Simulation summary

crystal  symmetry  system  theory  result
Fr2NaCmBr6  Fm-3m  -  r²SCAN+rVV10  isochoric heat capacity (50 K) 1.98 k_B per atom; isochoric heat capacity (100 K) 2.59 k_B per atom; isochoric heat capacity (200 K) 2.87 k_B per atom; isochoric heat capacity (298 K) 2.95 k_B per atom; isochoric heat capacity (600 K) 2.98 k_B per atom; isochoric heat capacity (1000 K) 2.99 k_B per atom
BaCa₂Pt₇B₂  R-3m, #166  -  DFT (r2SCAN)  E_above_hull 72 meV atom⁻¹; crystal binding energy relative to isolated atoms 5.67 eV/atom; DOS at EF 0.23 per eV per atom; Sommerfeld parameter γ from the bare DOS at EF 6.6 mJ/(mol K²); theoretical density 12.91 g/cm³; ΔHf (incl. SOC) -0.775 eV/atom
NbCo₃  Pmmn, #59  -  PBEsol+DMFT  coefficient of the T-linear term in the electronic heat capacity 24.072 mJ/(mol K²)
Ni₈Si₂As  Immm, #71  -  DFT (r2SCAN)  E_above_hull 56 meV atom⁻¹; crystal binding energy relative to isolated atoms 4.82 eV/atom; DOS at EF 0.47 per eV per atom; Sommerfeld parameter γ from the bare DOS at EF 12.2 mJ/(mol K²); theoretical density 8.18 g/cm³
Ba₃Nb₂TiO₉  P-3m1, #164  P = 10 GPa  PBEsol+DMFT  coefficient of the T-linear term in the electronic heat capacity 13.50 mJ/(mol K²)
Ti₂Si  P-62m, #189  -  DFT (r2SCAN)  vibrational entropy S_vib at T = 50 K 1.8 J/(mol K); vibrational entropy S_vib at T = 100 K 12.9 J/(mol K); vibrational entropy S_vib at T = 200 K 42.3 J/(mol K); vibrational entropy S_vib at T = 298 K 66.6 J/(mol K); vibrational entropy S_vib at T = 600 K 114.9 J/(mol K); vibrational entropy S_vib at T = 1000 K 152.4 J/(mol K)
dichromium carbide (Cr2C)  Pnnm, #58  -  PBEsol+DMFT  coefficient of the T-linear term in the electronic heat capacity 8.676 mJ/(mol K²)
Ta₇Cr  I4/mmm, #139  -  PBEsol+DMFT  coefficient of the T-linear term in the electronic heat capacity 25.208 mJ/(mol K²)